DFT results

Rb2SeI4 (space group I4/mmm); r2SCAN+rVV10 shifted to the HSE06 gap; computed E_onset − E_g: 0.59 eV; direct absorption edge (α = 10 μm⁻¹): 2.96 eV; linear absorption coefficient (direct transitions, 589 nm): 0.00 per μm; η_max of an ideal 0.5 μm thick solar cell (direct transitions only): 6.8 %
cubic F6LiRb2Sc (space group Fm-3m), lattice parameters set to Rb2LiGaF6 values; HSE06; computed lowest direct bandgap: 9.443 eV
rhombohedral CoCu11Ni4 (space group R-3m); r²SCAN; rigidity modulus: 70 GPa; Young's modulus (Y): 187 GPa
monoclinic Al2CuZn6 (space group C2/m); r²SCAN; principal EFG component V_zz at the Cu site: 3.42 ×10²¹ V/m²; asymmetry parameter η of the Cu EFG tensor: 0.04; magnitude of e²qQ/h at the Cu site: 18.2 MHz; highest Cu NQR frequency: 9.09 MHz; principal EFG component V_zz at the Al site: 1.47 ×10²¹ V/m²; asymmetry parameter η of the Al EFG tensor: 0.81
HfH2Se2 (space group C2/m); rev-vdW-DF2; mean atomic volume: 21.4 Å³/atom
monoclinic NaO3RbTi (space group C2/c); HSE06; ε_∞: 3.06; refr. index: 1.75; birefringence: 0.195; sub-bandgap reflectance: 0.074; α_e: 8.68 Å³ per formula unit
MgZr2Sn (space group P4/mmm); r²SCAN; spectral reflectance R(λ) at 450 nm: 48 %; spectral reflectance R(λ) at 550 nm: 47 %; spectral reflectance R(λ) at 633 nm: 47 %; spectral reflectance R(λ) at 650 nm: 47 %
hexagonal Ga5SiSr5 (space group P-6m2); r²SCAN; average DOS within approximately ±0.4 eV of the Fermi level: 0.324 states/eV per atom
tetragonal Cl6InNpTl (space group P42nm); r2SCAN+U; Tl 6s PDOS per atom integrated over occupied states: 2.0; occupied Tl 6s band center relative to the valence band maximum: -3.71 eV; Tl 6p PDOS per atom integrated over occupied states: 0.6; In 5s PDOS per atom integrated over occupied states: 1.9; occupied In 5s band center relative to the valence band maximum: -1.94 eV; In 5p PDOS per atom integrated over occupied states: 0.7
Sr2Fe2As3P (space group Pm), double counting: fixed, bands: pbesol, kelvin: 600; PBEsol+DMFT at 600 K with a fixed double counting; proportion of states on the magnetic ions at the poorer edge of the DMFT band gap, defined as 0 if the gap is absent or set by a broad band: 0.00 %
hcp Tm (space group P63/mmc); LAK (remark: 4f moments left out); spin contribution to the Tm magnetic moment: 0.37 μ_B [expt.: ordered moment = 7 μB (hexagonal, for Tm, neutron diffraction)]
NiAl4Si (space group P4/mmm); PBEsol+DMFT; largest paramagnetic-state d-shell local moment at long times: 0.022 μ_B; largest equal-time local magnetic moment of any d shell: 0.949 μ_B; quasiparticle mass enhancement: 1.026
monoclinic CdPb4S2Te3 (space group Cm); GGA-PBEsol; formation energy: -0.39 eV atom⁻¹
GeBi2Te4/antimonene van der Waals heterostructure; r2SCAN+rVV10; adhesion energy: 13.6 meV/Å^2; van der Waals gap: 3.62 Å; interfacial dipole step ΔV: 0.0200 eV
tetragonal tin(II) oxide (space group P4/nmm), interstitial antimony (Sb_i) diffusion, q = -1; HSE06; barrier to migration along the (0 0 1) plane: 0.68 eV
cubic CdTe(110)/cubic RuGe(110); r2SCAN+rVV10; work of separation: 1.41 J/m^2; smallest cross-interface atomic separation: 2.69 Å; interface dipole barrier: -0.71 eV
monoclinic F6LiMn2 (space group C2); r2SCAN+SOC; MAE/V: 0.99 MJ/m³; MCA energy: 0.33 meV per magnetic atom; anisotropy field B_a: 2.6 T; magnetic hardness parameter κ: 1.15; BH_max limit: 187 kJ/m³; spin magnetization μ₀M: 0.97 T
I-42m Zr3GeO8(101) on P31c Si3N4(10-10); r2SCAN+rVV10; work of separation: 2.62 J/m^2; smallest cross-interface atomic separation: 1.57 Å; interface dipole barrier: 0.21 eV
rhombohedral Cl6GeMgTl2 (space group R-3); r2SCAN+rVV10; DOS effective mass m_d* of the conduction band: 1.4 m_e; electron effective density of states (Nc) at 300 K: 4.1e+19 cm⁻³; E_CB2 − E_CB1: 0.66 eV; effective hole mass: 3.1 m_e; m_dh*: 9.4 m_e; effective density of states in the valence band at 300 K: 7.3e+20 cm⁻³
CrIr8 (space group I4/mmm); r²SCAN; magnitude of the Cr spin magnetic moment with spin-orbit coupling: 2.06 μ_B; magnitude of the Ir spin magnetic moment with spin-orbit coupling: 0.17 μ_B; total spin magnetic moment with spin-orbit coupling: 0.76 μB per formula unit
monoclinic AcBiK2Te4 (space group P2/m); r2SCAN+rVV10 shifted to the HSE06 gap; computed E_onset − E_g: 0.28 eV; direct absorption edge (α = 10 μm⁻¹): 2.58 eV; linear absorption coefficient (direct transitions, 589 nm): 0.00 per μm; η_max of an ideal 0.5 μm thick solar cell (direct transitions only): 14.0 %
tetragonal Al2S2Te (space group I41md); MS1; mean atomic volume: 26.3 Å³/atom
orthorhombic Ir2Ni (space group Immm); r²SCAN; mean Bader basin volume V_Bader of Ni: 9.6 Å3; mean Bader basin volume V_Bader of Ir: 14.7 Å3
cubic AsBiPt (space group P213); r²SCAN; elastic tensor component C11: 224 GPa; elastic tensor component C12: 62.0 GPa; elastic tensor component C44: 44.7 GPa
cubic antiperovskite Ca3NP; r²SCAN; effective LO phonon energy ħω_LO: 41 meV
orthorhombic Pr3Zn11 (space group Immm); r²SCAN; Pr 5d PDOS per atom integrated over occupied states: 3.1; Pr 5d-band center vs. E_F (occupied states): -2.04 eV; Zn 3d PDOS per atom integrated over occupied states: 10; Zn 3d-band center vs. E_F (occupied states): -7.42 eV
In2TeO6 (space group Pnnm); r²SCAN; hull distance: 40 meV/atom; E_coh per atom: 4.22 eV atom⁻¹; crystal density: 6.27 g/cc; E_form (SOC): -1.531 eV atom⁻¹
monoclinic Mo2O9RaTe (space group P21); GW (G0W0 from HSE06); computed bandgap energy: 5.14 eV
monoclinic CdMg4Se6Zn (space group C2/m); r²SCAN; lowest optical phonon frequency at Γ (imaginary shown as negative): 42.93 1/cm
orthorhombic AlS5ScSr2 (space group Cmc21); r²SCAN (remark: signs depend on the cell's orientation); piezoelectric constant e15: 0.16 C m⁻²; piezoelectric constant e24: -0.01 C m⁻²; piezoelectric constant e31: 0.03 C m⁻²; piezoelectric constant e32: 0.24 C m⁻²; piezoelectric constant e33: 0.11 C m⁻²
Dy3CuGeS7 (space group P63); r²SCAN; average Dy Bader charge: 1.98 e; average Cu Bader charge: 0.38 e; average Ge Bader charge: 1.44 e; average S Bader charge: -1.11 e
monoclinic NS3Ti3 (space group P21/m); r²SCAN; Ti 3d PDOS per atom integrated over occupied states: 2.6; Ti 3d-band center vs. E_F (occupied states): -3.16 eV; N 2p PDOS per atom integrated over occupied states: 4.2; N 2p-band center vs. E_F (occupied states): -5.56 eV; S 3p PDOS per atom integrated over occupied states: 4.6; S 3p-band center vs. E_F (occupied states): -3.88 eV